When MnPd2 [P4/mmm] is calculated with r2SCAN, the enthalpy of formation is -0.41 eV per atom.
When CeZn11 [I41/amd] is calculated with r2SCAN, the imaginary dielectric function ε$_2$ (interband only) at 3 eV is 20 and the imaginary dielectric function ε$_2$ (interband only) at 5 eV is 5.0.